Calculated properties

G₀W₀@r2SCAN predicts that cubic Rb3SbSe3 (space group P2_13, #198) has a calculated band gap by G0W0 of 4.07 eV.